Calculated properties

r2SCAN run on CaAu₂GeS₄ (I222) finished: refractive index for light polarized along the a axis = 2.657, refractive index for light polarized along the b axis = 2.413, refractive index for light polarized along the c axis = 2.432
r2SCAN run on CsRu(AsO₄)₂ (P3̄) finished: me* (DOS) = 11 m_0, effective density of states in the conduction band at 300 K = 8.8e+20 cm⁻³, ΔE to next CB (same spin) = 0.11 eV, mh* = 7.4 m_0, valence band DOS mass = 7.2 m_0, valence band effective density of states Nv at 300 K = 4.8e+20 cm⁻³
HSE06 run on potassium tellurate(IV) (P3̄), Te on the K site (Te_K), site 1b at 0 0 0.5 finished: transition level (+1/+3) above Ev = 1.52 eV, transition level (+1/+3) below Ec = 3.23 eV, transition level (-1/+1) above Ev = 2.46 eV, transition level (-1/+1) below Ec = 2.29 eV, double acceptor level (-2/-1) above Ev = 3.84 eV, double acceptor level (-2/-1) below Ec = 0.91 eV
HSE06 run on titanium metaphosphate (Cc) finished: computed smallest direct gap = 3.11 eV
r2SCAN+rVV10 run on CaCu₂Zn₃ (P6/mmm) finished: net magnetic moment μ = 0.00 μB per atom
r2SCAN shifted to the HSE06 gap run on Cs₄Zn₂PbSn (Amm2) finished: refractive index at 589 nm for light polarized along a = 3.23, refractive index along the b axis at 589 nm = 2.83, index of refraction for c-polarized light (589 nm) = 3.87
r2SCAN+U shifted to the HSE06 gap run on CoMn₃O₈ (R3̄m) finished: computed absorption onset relative to the band gap = 0.05 eV, direct absorption edge (α = 10 μm⁻¹) = 3.04 eV, direct optical absorption coefficient α at λ = 589 nm = 0.00 per μm, ideal PCE at 0.5 μm absorber thickness (direct transitions only) = 8.4 %
r2SCAN run on Ca5InGa4 (P4/mmm) finished: ρλ along the worst axis = 13.6 ×10⁻¹⁶ Ω m²
r2SCAN+rVV10 with HSE06 band edges run on cubic InP(110)/orthorhombic InS(010) heterointerface finished: valence band discontinuity ΔEv (positive if higher in InP) = 0.09 eV, conduction band discontinuity ΔEc (positive if higher in InP) = -0.42 eV
PET-OMAD-S (machine-learned potential) run on Pt₆AuGa (P4/mmm), neutral Ga monovacancy (V_Ga), 32-atom cell, from the pure elements finished: defect formation enthalpy ΔHf = 2.63 eV
r2SCAN run on Cu₆AgGa (P6̄m2) finished: D(EF) = 0.24 per eV per atom
r2SCAN+U run on CsAgFeF₆ (Pnma) finished: 2p orbital population per F atom (occupied states) = 5.7, centroid of the occupied F 2p PDOS (E_VBM = 0) = -2.89 eV